Calculations on CdCuOS [P4/nmm] with optB88-vdW yield a conventional cell volume (8 atoms) of 132.1 Å³.